Computed values

Task: estimate the rev-vdW-DF2 result for HfZrTiS3Se3 (space group Cm, No. 8).
Answer: unit cell volume (18 atoms) 404.5 Å³ and volume per atom 22.47 Å³

Q: What does r2SCAN+rVV10 give for Pd2PtSe6 (space group C2/m, No. 12)?
A: The unit cell volume is 401.8 Å³, the number of formula units Z is 2 and the volume per atom is 22.32 Å³.

Task: estimate the BKS (force field) result for orthorhombic tridymite (SiO2) (space group C2221).
Answer: unit cell volume (Z = 8) 355.6 Å³

Q: What does r2SCAN+rVV10 give for AgZn3InS5 (space group P1)?
A: The unit cell volume is 425.4 Å³, the number of atoms in the cell is 20 and the volume per atom is 21.27 Å³.

Q: What does GGA-PBEsol give for SnCdGe2N4 (space group Cm)?
A: The unit cell volume is 215.8 Å³ and the number of formula units Z is 2.

Q: What does r²SCAN give for Hf6RuSn2 (space group P-62m)?
A: The unit cell volume (9 atoms) is 188.8 Å³.

Task: estimate the GGA-PBE result for LaSc2AlO6 (space group R32, No. 155).
Answer: unit cell volume (hexagonal axes, Z = 3) 379.1 Å³

Task: estimate the MACE-MPA-0 (machine-learned potential) result for W4Co4B2AsP (space group Pm, No. 6).
Answer: unit cell volume 136.6 Å³ and number of formula units Z 1